Calculated properties

r²SCAN predicts that orthorhombic Ba3Ga9Zn2 (space group Immm) has a real permittivity ε′ at 633 nm of -6.9 and an imaginary part of the dielectric function at 633 nm of 25.
r²SCAN gives tetragonal Al4Ir3Pd (space group P4/mmm) a real permittivity ε′ at 633 nm of -2.6 and an imaginary part of the dielectric function at 633 nm of 11.
r²SCAN predicts that tetragonal Cu5La4Y (space group P4/mmm) has a real permittivity ε′ at 633 nm of -1.8 and an imaginary part of the dielectric function at 633 nm of 13.
r²SCAN predicts that hexagonal Hf5Y (space group P-62m) has a real permittivity ε′ at 633 nm of 4.7 and an imaginary part of the dielectric function at 633 nm of 25.